We ran PBE+U on EuRhBC (No. 76) and found that its cell volume (16 atoms) is 252.8 Å³ and its volume per atom is 15.80 Å³.